Calculated properties

DFT-r2SCAN gives rhombohedral Sr6YScB6O18 (space group No. 148) (remark: without LO-TO splitting) a highest zone-center phonon of 1320 cm-1.
DFT-r2SCAN predicts that tetragonal CuRuSrGe2 (space group No. 119) has a resistivity times mean free path along worst axis of 24.1 ×10⁻¹⁶ Ω m².
r2SCAN + spin-orbit coupling gives triclinic C20H22B2N2O14 (space group No. 2) a valence spin splitting of 0.00 meV, a valence spin splitting coefficient α of 0.00 eV Å, a conduction spin splitting of 0.00 meV and a conduction spin splitting coefficient α of 0.00 eV Å.
DFT-r2SCAN gives γ-BiB3O6 (space group No. 14) an energy above hull of 0.0 meV/atom, a cohesive energy of 6.09 eV/atom, a density of 6.17 g/cm³ and a formation energy with spin-orbit coupling of -2.252 eV/atom. In experiments on BiB3O6 (C2), the density is 4.9 g/cm³.
r2SCAN with HSE06 band edges gives O on As's site in CaMg2As2 (space group P-3m1) an emission width at 300 K (hole capture at charge 0) of 0.38 eV.
DFT-HSE06 gives rhombohedral VTaI6 (space group No. 146) a calculated least direct gap of 1.17 eV and a calculated band gap with spin-orbit coupling of 1.05 eV.
r2SCAN and r2SCAN+rVV10 predicts that monoclinic C4H10CdCl4F6N2 (space group No. 15) has an electronic permittivity of 2.49, a refractive index of 1.58, a birefringence of 0.060, a reflectance below the gap of 0.050, an electronic polarisability of 25.6 Å³ per formula unit and a highest polar longitudinal frequency of 3217 cm-1.
DFT-r2SCAN gives Sc3Mg12Zr (space group P4/mmm) a nearest neighbours (Mg–Mg) of 3.08 Å, a nearest neighbours (Mg–Zr) of 3.08 Å and a nearest neighbours (Sc–Mg) of 3.08 Å.